First-principles data

At the r²SCAN+rVV10 with HSE06 band edges level, the F_Se defect in Mg₂P₂Se₆ in R3̄, no. 148 shows a PL FWHM (300 K, electron capture, initial charge 0) of 0.45 eV. According to r²SCAN with HSE06 band edges, the F_O defect in Lu₄Zr₃O₁₂ in P1, no. 1 (Wyckoff site 1a, x = 0.07, y = 0.6, z = 0.9) has a photoluminescence linewidth at 300 K for recombination of a valence-band hole with the defect in charge state 0 of 0.65 eV. At the r²SCAN with HSE06 band edges level, the Tm_Ca defect in Ca₃SbBO₃ in P6₃/mmc, no. 194 (crystallographic site 2b, atomic coordinates (0, 0, 0.25)) (remark: further charges may be stable) shows a photoluminescence linewidth at 300 K for recombination of a valence-band hole with the defect in charge state 0 of 0.36 eV. At the r²SCAN+rVV10 with HSE06 band edges level, N vacancy in ZrNBr in R-3m (remark: further charges may be stable) shows a PL FWHM (300 K, electron capture, initial charge +2) of 0.39 eV. According to r²SCAN with HSE06 band edges, the Cu_Zn defect in Zn₃P₂S₈ in P4̄n2, no. 118 (Wyckoff site 2a, x = 0, y = 0, z = 0) (remark: further charges may be stable) has a PL FWHM (300 K, electron capture, initial charge 0) of 0.29 eV. According to r²SCAN with HSE06 band edges, N on O's site in Au2O3 in Fdd2 (site 16b at 0.02 0.33 0.13) has a photoluminescence linewidth at 300 K for recombination of a valence-band hole with the defect in charge state -1 of 0.34 eV. According to r²SCAN with HSE06 band edges, the Ca_Zr defect in Ca₂HfZrO₆ in P2₁/c, no. 14 (remark: further charges may be stable) has a PL FWHM (300 K, electron capture, initial charge -1) of 0.69 eV. According to HSE, the Si_C defect in β-SiC has a PL FWHM (300 K, electron capture, initial charge +1) of 0.46 eV. At the r²SCAN with HSE06 band edges level, Be on Al's site in calcium ferrite-type MgAl2O4 in Pnma (site 4c at 0.09 0.25 0.9) (remark: further charges may be stable) shows a PL FWHM (300 K, electron capture, initial charge 0) of 0.90 eV. According to r²SCAN with HSE06 band edges, Cl on S's site in marcasite FeS2 in Pnnm has a photoluminescence linewidth at 300 K for recombination of a valence-band hole with the defect in charge state 0 of 0.23 eV. According to r²SCAN with HSE06 band edges, the Va_Y defect in Y₃ScO₆ in Ia3̄, no. 206 has a PL FWHM (300 K, electron capture, initial charge -2) of 0.67 eV. According to HSE, La on Ba's site in rhombohedral BaTiO3 in R3m (remark: further charges may be stable) has a photoluminescence linewidth at 300 K for recombination of a valence-band hole with the defect in charge state 0 of 0.67 eV. According to HSE, the Siᵢ defect in Cu₂SiS₃ in Cmc2₁, no. 36 has a PL FWHM (300 K, electron capture, initial charge 0) of 0.37 eV. According to r²SCAN with HSE06 band edges, the Va_B defect in KZn₂(BO₃)Cl₂ in R32, no. 155 has a photoluminescence linewidth at 300 K for recombination of a valence-band hole with the defect in charge state -2 of 0.71 eV. At the r²SCAN with HSE06 band edges level, the C_N defect in SrMg₂N₂ in P3̄m1, no. 164 shows a photoluminescence linewidth at 300 K for recombination of a valence-band hole with the defect in charge state -1 of 0.44 eV. At the r²SCAN with HSE06 band edges level, K vacancy in K2Na4Be2O5 in P42/mnm (remark: further charges may be stable) shows a PL FWHM (300 K, electron capture, initial charge 0) of 0.68 eV. At the r²SCAN with HSE06 band edges level, the Cr_Cu defect in BiCu₃S₃ in P2₁2₁2₁, no. 19 (Wyckoff site 4a, x = 0.06, y = 0.17, z = 0.6) shows a photoluminescence linewidth at 300 K for recombination of a valence-band hole with the defect in charge state 0 of 0.26 eV. At the r²SCAN with HSE06 band edges level, the Ga_P defect in Ca₃Ga₂P₄ in C2/c, no. 15 (Wyckoff site 8f, x = 0.11, y = 0.33, z = 0.48) shows a photoluminescence linewidth at 300 K for recombination of a valence-band hole with the defect in charge state -2 of 0.29 eV. According to r²SCAN with HSE06 band edges, the F_O defect in CaSc₂TiO₆ in R3, no. 146 (crystallographic site 9b, atomic coordinates (0.08, 0.71, 0.28)) (remark: further charges may be stable) has a photoluminescence linewidth at 300 K for recombination of a valence-band hole with the defect in charge state 0 of 0.70 eV. At the r²SCAN with HSE06 band edges level, the Cdᵢ defect in brannerite CdV₂O₆ (remark: further charges may be stable) shows a photoluminescence linewidth at 300 K for recombination of a valence-band hole with the defect in charge state +1 of 0.49 eV. According to r²SCAN+rVV10 with HSE06 band edges, the Zr_Tb defect in Cs₃Tb₂DyS₆ in C2/m, no. 12 (remark: further charges may be stable) has a photoluminescence linewidth at 300 K for recombination of a valence-band hole with the defect in charge state 0 of 0.35 eV. At the r²SCAN with HSE06 band edges level, the Mg_Tb defect in TbSF in P4/nmm, no. 129 (remark: further charges may be stable) shows a PL FWHM (300 K, electron capture, initial charge 0) of 0.49 eV. At the r²SCAN with HSE06 band edges level, the Mg_Y defect in Y₃BiO₇ in P1̄, no. 2 (Wyckoff 2i, at 0.46 0.99 0.25 in direct coordinates) shows a PL FWHM (300 K, electron capture, initial charge 0) of 0.64 eV. At the r²SCAN with HSE06 band edges level, the N_O defect in Mg₂OSe in Pmmn, no. 59 shows a PL FWHM (300 K, electron capture, initial charge 0) of 0.53 eV. According to r²SCAN+rVV10 with HSE06 band edges, the Mg_In defect in Ba₃InSe₄Br in I4/mcm, no. 140 has a PL FWHM (300 K, electron capture, initial charge 0) of 0.54 eV. At the r²SCAN with HSE06 band edges level, the O_F defect in Li₂GeF₆ in P4₂/mnm, no. 136 (4f site at (0.28, 0.28, 0)) shows a photoluminescence linewidth at 300 K for recombination of a valence-band hole with the defect in charge state -1 of 0.91 eV. According to r²SCAN+rVV10 with HSE06 band edges, the O_F defect in BaSb₂F₁₂ in P1̄, no. 2 (Wyckoff 2i, at 0.13 0.46 0.85 in direct coordinates) (remark: further charges may be stable) has a photoluminescence linewidth at 300 K for recombination of a valence-band hole with the defect in charge state -1 of 0.77 eV. According to r²SCAN with HSE06 band edges, P on Si's site in Ge3SiO8 in P3221 (remark: further charges may be stable) has a photoluminescence linewidth at 300 K for recombination of a valence-band hole with the defect in charge state 0 of 0.95 eV. According to r²SCAN+rVV10 with HSE06 band edges, the Coᵢ defect in 2H-WSe₂ in P6₃/mmc, no. 194 has a photoluminescence linewidth at 300 K for recombination of a valence-band hole with the defect in charge state 0 of 0.23 eV. At the r²SCAN+rVV10 with HSE06 band edges level, the Teᵢ defect in Ba₂CaTe₃ in P3̄m1, no. 164 shows a PL FWHM (300 K, electron capture, initial charge +1) of 0.29 eV. At the r²SCAN+rVV10 with HSE06 band edges level, the P_In defect in In₇GaP₈ in F4̄3m, no. 216 (Wyckoff site 4a, x = 0, y = 0, z = 0) (remark: further charges may be stable) shows a photoluminescence linewidth at 300 K for recombination of a valence-band hole with the defect in charge state +1 of 0.26 eV. At the r²SCAN with HSE06 band edges level, the Li_Mg defect in MgZn₃Se₄ in I4̄2m, no. 121 (remark: further charges may be stable) shows a PL FWHM (300 K, electron capture, initial charge 0) of 0.41 eV.